Computed values

According to r2SCAN, Zr₄RuCu [Cmmm, No. 65] (biaxially strained by -1% in the (100) plane) has a DOS within ~0.2 eV of E_F of 0.587 states/eV per atom, an energy difference ΔE with respect to the unstrained lattice of 2.438 meV atom⁻¹ and an average in-plane stress (tensile positive) of -1.954 GPa. According to r2SCAN+SOC, Al substituting for Pt (AlPt) in PtSi₂ [Fm3̄m, No. 225] (1 in every 16 substituted) has an energy of substitution of 3.2 eV. At the r2SCAN with HSE06 band edges level, N substituting for O (NO) in La₃InO₆ [Cmc2₁, No. 36] (site at 0 0.47 0.73, multiplicity 4, Wyckoff letter a) (remark: further charges may be stable) shows a number of unpaired electrons (q = +3) of 2, a number of unpaired electrons (q = +2) of 1, a number of unpaired electrons (q = +1) of 0.00, a number of unpaired electrons (q = 0) of 1 and a number of unpaired electrons (q = -1) of 0.00. At the r2SCAN + spin-orbit coupling level, hole-type charge carriers in TiSnO₄ [Cm, No. 8] shows a S (900 K, doping 1e+18 cm⁻³) of 704 μV/K, a S (900 K, doping 1e+19 cm⁻³) of 506 μV/K, a S (900 K, doping 1e+20 cm⁻³) of 310 μV/K and a S (900 K, doping 1e+21 cm⁻³) of 132 μV/K. According to r2SCAN, LaCu [Pm-3m] has an imaginary part of the interband dielectric function at 3 eV of 9.1 and an imaginary part of the interband dielectric function at 5 eV of 7.8. At the HSE06 level, LiHf₂Cl₆ [P3̄1m, No. 162] shows a DOS within ~0.2 eV of E_F of 0.561 states/eV per atom. At the r2SCAN level, VRh2Pt3 [Fddd] shows a size of the spin moment per vanadium atom with spin-orbit interaction included of 1.12 μ_B, a size of the spin moment per rhodium atom with spin-orbit interaction included of 0.27 μ_B, a size of the spin moment per platinum atom with spin-orbit interaction included of 0.12 μ_B and a total spin moment (SOC included) of 0.37 μB per formula unit. At the r2SCAN level, LaPtAu [C2/m, No. 12] shows a Pt–Pt nearest-neighbor distance of 2.71 Å, a shortest Pt–Au bond length of 2.78 Å and a shortest La–Pt bond length of 2.99 Å. At the r2SCAN level, the (013) facet of NbPd₂ [Immm, No. 71] shows a surface energy per unit area of 2.1 J m-2. According to r2SCAN, Pd8AuAl2 [Immm] has an average interband contribution to Im(ε) in the 800–2500 nm range of 45. According to phonons alone in PBEsol, with the spins held in order, at 300 K, Mn₂RhGe₃ [Cmmm, No. 65] has a phonon-limited electron mean free path at 300 K of 4.3 nm and an intrinsic (phonon-limited) resistivity ρ at 300 K of 42.31 μΩ-cm. According to a dielectric-dependent hybrid + spin-orbit coupling, KTaO₃/SrHfO₃ on a (001) SrHfO₃ substrate (remark: this method failed a lab check: barrier for electrons) has a conduction-band offset (SrHfO₃ minus KTaO₃) of 2.356 eV. At the r2SCAN+U+rVV10 level, InSnVCl₆ [P312, No. 149] shows a magnetization M of 0.2 μB/atom. At the r2SCAN level, Ag₂ZnSnS₄ [Pc, No. 7] shows a D_calc of 4.76 g/cm³, an energy relative to competing phases of -10 meV atom⁻¹ and a crystal binding energy relative to isolated atoms of 3.28 eV per atom. When Ag2ZnSnS4 (pirquitasite, I-4) is measured, the density is 4.822 g/cm³ (X-ray density, natural mineral). According to r2SCAN + spin-orbit coupling, hole-type charge carriers in LaY₂TaO₇ [Cmcm, No. 63] has a maximum S²σ/τ at 300 K of 6.6 ×10¹⁰ W/(m K² s), a maximum S²σ/τ at 600 K of 17 ×10¹⁰ W/(m K² s) and a maximum S²σ/τ at 900 K of 23 ×10¹⁰ W/(m K² s). At the r2SCAN+rVV10 level, BaAg₂Pa₂S₇ [I4/mmm, No. 139] shows an energy above hull (E_hull) of 14 meV atom⁻¹, a crystal binding energy relative to isolated atoms of 5.15 eV per atom, a D_calc of 6.01 g/cm³ and a DFT+SOC formation energy of -1.506 eV per atom. According to r2SCAN with HSE06's shift, amorphous Ge47Se53 (remark: a learned potential made the glass; this method failed a lab check: Tauc gap, between like materials) has a calculated Tauc optical gap of 0.990 eV. At the r2SCAN with HSE06 band edges level, Dy on Ag's site in AgSnO(PO4) [C2/c] (in equilibrium with the phases into which the crystal would decompose) (remark: further charges may be stable) shows a formation energy in the +2 charge state with the Fermi level at the valence band maximum of -0.73 eV. At the r2SCAN level, Ni2PtSi [P4/mmm] shows a density of states at the Fermi level of 0.37 per eV per atom. At the r2SCAN level, KNa₃Cu₂As₂ [Pm, No. 6] shows an n-type DOS effective mass of 0.32 m0, an effective density of states for electrons at T = 300 K of 4.6e+18 cm^-3, an energy separation between the two lowest conduction bands of 0.57 eV, an effective mass of holes of 0.85 m0, a valence band DOS mass of 2.2 m0 and an effective density of states for holes at T = 300 K of 7.9e+19 cm^-3. At the r2SCAN+rVV10 and r2SCAN level, Ba₂Mg₂Sb₂O [P6₃/mmc, No. 194] shows a mean polar LO phonon energy of 25 meV. According to r2SCAN, Ca₂RhCuGa [Imm2, No. 44] has an imaginary part of the interband dielectric function at 3 eV of 8.0 and an imaginary part of the interband dielectric function at 5 eV of 4.2. According to r2SCAN+rVV10, the (112) facet of HgZnTe₂ [P4̄m2, No. 115] (top layer Te, then HgZn) has an isotropic surface stress f (tensile positive) of 0.4 N/m. According to r2SCAN shifted to the HSE06 gap, silinaite (NaLiSi₂O₅·2H₂O) has a n_∞ of 1.51, an ion-clamped dielectric constant of 2.28, a refractive index at a wavelength of 589 nm of 1.52, a birefringence in the long-wavelength limit of 0.022, a birefringence (λ = 589 nm) of 0.022 and an Abbe coefficient of 80. In experiments on it, the refractive index is 1.515 (silinaite, at 589 nm, least principal value). At the HSEsol level, NbIr₂Co [Cmcm, No. 63] shows a DOS within ~0.2 eV of E_F of 0.306 states/eV per atom. At the r2SCAN+rVV10 with HSE06 band edges level, P21/m NbSe3(001) on Cm AlGa3N4(010) [wurtzite (11-20)] (remark: this method failed a lab check: a barrier's change between two metals on one substrate) shows an n-type barrier height of 1.72 eV and a p-type barrier height of 2.01 eV. At the r2SCAN level, La₂ScRh₄Si₃ [P4̄m2, No. 115] shows a plasma frequency ω_p of 3.42 eV, an rms electron group velocity at E_F of 4.02 ×10⁵ m/s, an interconnect figure of merit ρλ of 17.5 ×10⁻¹⁶ Ω m², a ħω_p,min of 2.91 eV, an ω_p,max of 3.65 eV and a resistivity scaling figure of merit ρλ for the best axis of 15.0 ×10⁻¹⁶ Ω m². According to r2SCAN, Ti2Cu3Si [P63/mmc] has a logarithmic derivative of the magnetic moment with respect to volume of 0.51 and a B of 160 GPa. At the r2SCAN + spin-orbit coupling level, electron carriers in Ba₄SbPO [I4mm, No. 107] (remark: The undoped crystal's own electrons and holes change the coefficient by 10 μV/K or more up to 10¹⁸ per cm³ at 900 K, and the second set's often at heavier doping and lower temperature too. Those values hang on the gap, and on giving electrons and holes the same relaxation time. r2SCAN usually makes a gap too narrow. HSE06 gives these bands a gap of 1.07 eV) shows a (PF/τ)_max (600 K, abs(S) ≥ 100 μV/K) of 6.9 ×10¹⁰ W/(m K² s) and a (PF/τ)_max (900 K, abs(S) ≥ 100 μV/K) of 12 ×10¹⁰ W/(m K² s). At the r2SCAN with hybrid band edges level, Ba₀.₈Hf₀.₂O₁.₂ in contact with 4H-SiC (remark: a learned potential made the glass) shows a hole tunneling barrier of 1.241 eV. At the MS2 level, Y3PtAl3Sn2 [P-62m] shows a formation enthalpy of -0.8 eV per atom. According to r2SCAN, CaRhIr [Cmcm, No. 63] has a shear modulus of 64 GPa and a Young's modulus (Y) of 169 GPa.